r²SCAN+rVV10 with HSE06 band edges gives the rock-salt LiF (100)/cubic Si (110) interface, coincidence cell 4 a valence offset (film less substrate) of -5.67 eV and a conduction offset (film less substrate) of 5.06 eV.

r²SCAN+rVV10 with HSE06 band edges gives the tetragonal BaHfN2 (001)/cubic Mg2Sn (111) interface a valence offset (film less substrate) of -1.72 eV and a conduction offset (film less substrate) of 0.38 eV.

r²SCAN+rVV10 with HSE06 band edges predicts that F-43m InSb(110) on P21/m Bi2In4S9(001) has a valence offset (film less substrate) of 1.37 eV.

r²SCAN+rVV10 with HSE06 band edges gives the cubic AlP (110)/orthorhombic InGaN2 (100) [wurtzite (11-20)] interface a valence offset (film less substrate) of 0.597 eV and a conduction offset (film less substrate) of 1.27 eV.

r²SCAN+rVV10 with HSE06 band edges predicts that the orthorhombic Si2CN4 (100)/rhombohedral AgInO2 (01-12) interface has a valence offset (film less substrate) of -0.57 eV and a conduction offset (film less substrate) of 3.58 eV.

r²SCAN+rVV10 with HSE06 band edges gives R-3m NaYS2(0001) on R-3c Al2O3(0001) a valence offset (film less substrate) of 1.10 eV and a conduction offset (film less substrate) of -3.92 eV.

r²SCAN+rVV10 with HSE06 band edges predicts that the cubic AlSb (100)/cubic CdSe (100) interface, coincidence cell 3 has a valence offset (film less substrate) of 0.83 eV.

r²SCAN+rVV10 with HSE06 band edges gives the tetragonal MnF2 (100)/tetragonal Zr3GeO8 (001) interface a valence offset (film less substrate) of 2.04 eV and a conduction offset (film less substrate) of 1.14 eV.